First-principles data

monoclinic NbMo5 [P2/m, #10] by PET-MAD-S 1.6 (machine-learned potential) → cell volume V (Z = 1) 96.37 Å³
monoclinic Mg4S2I3Br [Cm, #8] by HSE06+D3(BJ) → cell volume V 490.5 Å³, number of atoms in the cell 20
triclinic Ba4VN4 [P-1, #2] by r2SCANh → unit cell volume 408.8 Å³, number of atoms in the cell 18, volume per atom 22.71 Å³
monoclinic LiV2OF7 [C2/m, #12] by r2SCAN+U+rVV10 → volume of the conventional unit cell (22 atoms) 231.7 Å³, volume per atom 10.53 Å³
orthorhombic Sr4FeO5 [Pmmm, #47] by r2SCAN → cell volume V 318.2 Å³, number of formula units Z 2, volume per atom 15.91 Å³
tetragonal ZrRhAu [I4mm, #107] by PBEsol → unit cell volume (6 atoms) 102.9 Å³
rhombohedral (PH4)Cl·3HF [R3, #146] by r2SCAN+rVV10 → unit cell volume (hexagonal axes) 442.8 Å³, number of formula units Z 3
rhombohedral KZr3O2N2 [R3m, #160] by r2SCAN → unit-cell volume (hexagonal axes) 319.2 Å³, number of atoms in the cell 24